| crystal | symmetry | method | result |
|---|---|---|---|
| hexagonal AlCa<sub>2</sub>Cu<sub>3</sub> | P6<sub>3</sub>/mmc, #194 | r2SCAN meta-GGA | avg. Bader charge (Ca) 1.29 e; avg. Bader charge (Cu) -0.93 e; avg. Bader charge (Al) 0.20 e |
| tetragonal NiPtScZn | I-4m2, #119 | r2SCAN meta-GGA | ε<sub>1</sub> at 633 nm -4.2; imaginary part of the dielectric constant at a wavelength of 633 nm 21 |
| orthorhombic Ag<sub>5</sub>MgS<sub>4</sub> | Immm, #71 | r2SCAN meta-GGA | ε<sub>1</sub> at 633 nm 5.8; imaginary part of the dielectric constant at a wavelength of 633 nm 1.7 |
| LiZr2N3 | Cmcm | HSE06 hybrid DFT | magnetization M 0.00 μB per atom |